formula & symmetry & functional & result \\
\hline
Cu4Sn & R-3m & LDA & volume of the unit cell (hexagonal axes, Z = 3) 206.9 Å³ \\
AlInGaPSb$_{2}$ & C222$_{1}$, No. 20 & PET-MAD-S 1.6 (machine-learned potential) & cell volume V (Z = 4) 665.9 Å³ \\